First-principles data

rVV10 run on Te4As3PSe2 [Cm] (remark: doubtful: the cell and its end members may not have kept one structure) finished: E_mix (ref. Te2As2Se and Te2P2Se, both R-3m) = 1.253 meV per atom